DFT results

Compound & Symmetry & Method & Result \\
\hline
Zr₂Se & P6₃/mmc, no. 194 & hybrid DFT (HSE06) & cell volume 129.6 Å³; number of atoms in the cell 6 \\
YRh2In5 & Immm & DFT (r2SCAN) & cell volume 345.9 Å³; number of formula units Z 2; volume per atom 21.62 Å³ \\
TlPbRbBr₆ & P312, no. 149 & r²SCAN+rVV10 & cell volume (9 atoms) 345.9 Å³ \\
monoclinic LaPO₄ & - & LAK & cell volume 314.4 Å³; number of formula units Z 4; volume per atom 13.10 Å³ \\
ordered SrHf₀.₅Ti₀.₅O₃ & Fm3̄m, no. 225 & vdW-DF-C09 & cell volume 512.0 Å³; number of atoms in the cell 40 \\
Ti₂SiGe & Pmn2₁, no. 31 & BLYP & cell volume 131.4 Å³; number of formula units Z 2 \\
ZnBaOSe & P6₃mc, no. 186 & DFT (r2SCAN) & cell volume (Z = 2) 184.1 Å³; volume per atom 23.02 Å³ \\
In₂PAs & P4̄m2, no. 115 & GFN1-xTB (tight binding) & cell volume 109.0 Å³; number of formula units Z 1 \\
ZnCoZr₆ & I4/mmm, no. 139 & DFT (r2SCAN) & cell volume (16 atoms) 326.9 Å³ \\
TaMo₂TiS₈ & P6̄m2, no. 187 & r²SCAN+D3(BJ) & cell volume (12 atoms) 222.6 Å³ \\
Fe2Pd8Ni & C2/m & MACE-MPA-0 (machine-learned potential) & cell volume 320.9 Å³; number of formula units Z 2 \\
Pb₄PdPt & P4/mmm, no. 123 & DFT (r2SCAN) & cell volume (Z = 1) 153.9 Å³ \\